First-principles data

fluorite-type CoSi2 in Fm-3m was studied in DFT (LDA), where its volume of the unit cell (12 atoms) equals 147.7 Å³.
ZrSe₂I₂ in C2/m, monoclinic was studied in MACE-MPA-0+D3(BJ) (machine-learned potential), where its volume of the unit cell (20 atoms) equals 623.5 Å³ and its volume per atom equals 31.17 Å³.
Within DFT-PBEsol, HgZnO₂ in C2/c, monoclinic is found to have a volume of the unit cell of 209.6 Å³, a number of formula units Z of 4 and a volume per atom of 13.10 Å³.
Within SevenNet-l3i5 (machine-learned potential), ordered Ba₀.₅Ca₀.₅ZrO₃ in Imm2, orthorhombic is found to have a volume of the unit cell (20 atoms) of 289.1 Å³.